Simulation summary

CaCuZnMnSe4 in P4/nmm / r²SCAN / unit cell volume 354.2 Å³ / number of atoms in the cell 16
La2Pd2Ga in P4/mbm / r²SCAN / unit cell volume (Z = 2) 237.2 Å³ / volume per atom 23.72 Å³
YVI5 in C2/m / r²SCAN+U+rVV10 / unit cell volume 1064 Å³ / number of formula units Z 4 / volume per atom 38.00 Å³
CrCl2 in I4/mmm / GGA-PBE / unit cell volume 1008 Å³ / number of formula units Z 12
Ca2AsH in P-3m1 / B3PW91 / unit cell volume (Z = 1) 103.6 Å³
Cs2PtSTe in Imm2 / r²SCAN / unit cell volume 340.1 Å³ / number of atoms in the cell 10 / volume per atom 34.01 Å³
HfTiO4 in I41/amd / PET-MAD-S 1.6 (machine-learned potential) / unit cell volume (24 atoms) 291.5 Å³ / volume per atom 12.15 Å³
SnPbGe2 in Pmc21 / PET-OMat-S (machine-learned potential) / unit cell volume (Z = 2) 253.3 Å³
Ni3GeTe2 in P63/mmc / r²SCAN+rVV10 / unit cell volume 217.3 Å³ / number of atoms in the cell 12
Ta3Nb5Si6 in Amm2 / r²SCAN / unit cell volume 447.8 Å³ / number of formula units Z 2
AuPb2 in I4/mcm / GGA-PBE / unit cell volume (Z = 4) 323.6 Å³ / volume per atom 26.97 Å³
La2Cr2O3Se2 in I4/mmm / r²SCAN / unit cell volume 315.4 Å³ / number of atoms in the cell 18